Simulation summary

Q: What does r²SCAN+U give for Zn2Mn(PO4)2 (P-1)?
A: The unit-cell volume (13 atoms) is 148.5 Å³.

Q: What does r²SCAN+SOC give for CdZnZrY (I4/mmm)?
A: The unit-cell volume is 352.9 Å³ and the number of atoms in the cell is 16.